Simulation summary

Compound & Space group & Case & Method & Remark & Result \\
\hline
MoCu2Co & Cmcm & - & MACE-MPA-0 (machine-learned potential) & - & lowest zone-center optical phonon frequency (negative if imaginary) 59.34 cm^-1 \\
high-pressure clinoenstatite (MgSiO3) & C2/c & at 2 GPa & PBEsol & - & lowest zone-center optical phonon frequency (negative if imaginary) 161.0 cm^-1 \\
Ba2AgAs & R-3m & - & PET-OMat-S+D3(BJ) (machine-learned potential) & - & lowest zone-center optical phonon frequency (negative if imaginary) 58.32 cm^-1; average lattice thermal conductivity at 300 K 1.102 W/(m K); phonon thermal conductivity κph in the plane normal to c at 300 K 1.168 W/(m K); κph ∥ c at 300 K 0.970 W/(m K); orientation-averaged phonon thermal conductivity at 300 K for isotopically pure material 1.104 W/(m K) \\
IrCu2 & P-3m1 & - & PBEsol & - & lowest zone-center optical phonon frequency (negative if imaginary) 92.96 cm^-1; 300 K lattice-scattering resistivity in the basal plane 9.642 uOhm cm; phonon-induced electrical resistivity in the c direction at 300 K 7.733 uOhm cm; dimensionless electron–phonon coupling λel-ph 0.296; electron mean free path (EMFP) at 300 K 10.50 nm \\
ditungsten nitride (W2N) & R-3m & at a pressure of 8 GPa & r²SCAN & - & lowest zone-center optical phonon frequency (negative if imaginary) 97.32 cm^-1 \\
Hf2VS3Te3 & P3m1 & at the lattice parameters of Hf2NbS3Te3 & r2SCAN+rVV10 & - & lowest zone-center optical phonon frequency (negative if imaginary) -56.16 cm^-1 \\
La4SSe5 & Immm & - & PET-OMat-S (machine-learned potential) & - & lowest zone-center optical phonon frequency (negative if imaginary) 29.44 cm^-1 \\
CaCu4Sn & F-43m & - & MACE-MPA-0 (machine-learned potential) & - & lowest zone-center optical phonon frequency (negative if imaginary) 95.18 cm^-1 \\
chalcopyrite cadmium silicon phosphide & - & - & r²SCAN & - & lowest zone-center optical phonon frequency (negative if imaginary) 69.38 cm^-1 \\
Cd3Mg2Se5 & R3m & +3.6% shear strain between [1-100] and [11-20] & PBEsol & - & lowest zone-center optical phonon frequency (negative if imaginary) 24.86 cm^-1 \\
TaNi6Cd & P4/mmm & - & PET-OMat-S (machine-learned potential) & - & lowest zone-center optical phonon frequency (negative if imaginary) 102.4 cm^-1 \\
TaIrNi & Imm2 & - & SevenNet-0 (machine-learned potential) & doubtful: it relaxed to a cell whose proportions differ from the given one's by over 8% & lowest zone-center optical phonon frequency (negative if imaginary) 100.3 cm^-1 \\